With PBE, we obtain for CoIrRuSi6 in I4mm, tetragonal a volume of the conventional unit cell of 261.3 Å³, a number of atoms in the cell of 18 and a volume per atom of 14.52 Å³.